According to r²SCAN+rVV10 with HSE06 band edges, a substitutional beryllium impurity at the aluminum site (Be_Al) in AgMg2AlSe4 in #121 (remark: further charges may be stable) has a trap level E_t − E_v (0/−) of 0.74 eV and a trap depth E_c − E_t (0/−) of 2.17 eV.
According to r²SCAN with HSE06 band edges, a substitutional chlorine impurity at the sulfur site (Cl_S) in AgCuS in #62 has a trap level E_t − E_v (+/−) of 0.87 eV and a trap depth E_c − E_t (+/−) of 0.35 eV.
At the DD-RSH-CAM level, N on Si's site in Ca3SiO in Imma shows a trap level E_t − E_v (+/0) of 0.39 eV and a trap depth E_c − E_t (+/0) of 0.11 eV.
According to DD-RSH-CAM, a substitutional zirconium impurity at the bismuth site (Zr_Bi) in BiSnBS4 in #4 has a trap level E_t − E_v (2−/3−) of 2.20 eV and a trap depth E_c − E_t (2−/3−) of 0.03 eV.
According to HSE06, interstitial H in AgZnVO4 in I-4 has a trap level E_t − E_v (+/0) of 2.34 eV and a trap depth E_c − E_t (+/0) of 1.43 eV.
At the HSE06 level, a substitutional chlorine impurity at the oxygen site (Cl_O) in Ag5(PO4)Se in #129 (remark: further charges may be stable) shows a trap level E_t − E_v (+/0) of 1.33 eV and a trap depth E_c − E_t (+/0) of 0.02 eV.
At the r²SCAN+rVV10 with HSE06 band edges level, a substitutional oxygen impurity at the bromine site (O_Br) in CsCdBr3 in #194 shows a trap level E_t − E_v (+/0) of 1.46 eV, a trap depth E_c − E_t (+/0) of 2.66 eV, a trap level E_t − E_v (0/−) of 1.92 eV and a trap depth E_c − E_t (0/−) of 2.20 eV.
According to DD-RSH-CAM, O on P's site in CdP2 in Pna21 (site 4a at 0.01 0.73 0.15) has a trap level E_t − E_v (+/−) of 1.19 eV and a trap depth E_c − E_t (+/−) of 0.98 eV.
According to r²SCAN with HSE06 band edges, an antimony-site vacancy (V_Sb) in AlSnSbO6 in #163 (remark: further charges may be stable) has a trap level E_t − E_v (3+/2+) of 0.64 eV, a trap depth E_c − E_t (3+/2+) of 2.92 eV, a trap level E_t − E_v (2+/+) of 1.31 eV, a trap depth E_c − E_t (2+/+) of 2.25 eV, a trap level E_t − E_v (+/0) of 1.82 eV and a trap depth E_c − E_t (+/0) of 1.74 eV.
According to HSE06, a substitutional nitrogen impurity at the selenium site (N_Se) in ordered CdTe0.75Se0.25 in #25 has a trap level E_t − E_v (0/−) of 0.04 eV and a trap depth E_c − E_t (0/−) of 1.35 eV.
At the r²SCAN with HSE06 band edges level, a substitutional carbon impurity at the nitrogen site (C_N) in ordered In0.5Al0.5N in #26 (2a site at (0, 0.19, 0.59)) shows a trap level E_t − E_v (0/−) of 1.22 eV and a trap depth E_c − E_t (0/−) of 1.29 eV.
At the r²SCAN level, a defect pair of substitutional antimony and substitutional sulfur (Sb_Ge–S_Ge) in Ge-I (remark: at or just beyond a band edge in HSE06) shows a trap level E_t − E_v (+/−) of 0.54 eV.
According to r²SCAN with HSE06 band edges, a substitutional fluorine impurity at the oxygen site (F_O) in BaAlNbO5 in #15 (site (0.2, 0.43, 0.9), multiplicity 8, Wyckoff letter f) (remark: further charges may be stable) has a trap level E_t − E_v (+/0) of 3.76 eV.
According to DD-RSH-CAM, a substitutional niobium impurity at the molybdenum site (Nb_Mo) in Zn3Mo2O9 in #11 (2e site (0.83, 0.25, 0.28)) (remark: further charges may be stable) has a trap level E_t − E_v (+/−) of 1.88 eV and a trap depth E_c − E_t (+/−) of 4.65 eV.
At the DD-RSH-CAM level, interstitial gallium (Ga_i) in zinc-blende GaP in #216 (remark: further charges may be stable) shows a trap level E_t − E_v (2+/+) of 0.84 eV, a trap depth E_c − E_t (2+/+) of 1.48 eV, a trap level E_t − E_v (+/0) of 2.29 eV and a trap depth E_c − E_t (+/0) of 0.03 eV.
According to DD-RSH-CAM, an oxygen-site vacancy (V_O) in ordered Sr0.75Ca0.25HfO3 in #6 (Wyckoff site 1b, x = 0.07, y = 0.5, z = 0.51) (remark: further charges may be stable) has a trap level E_t − E_v (2+/+) of 4.46 eV, a trap depth E_c − E_t (2+/+) of 2.84 eV, a trap level E_t − E_v (+/0) of 5.41 eV and a trap depth E_c − E_t (+/0) of 1.89 eV.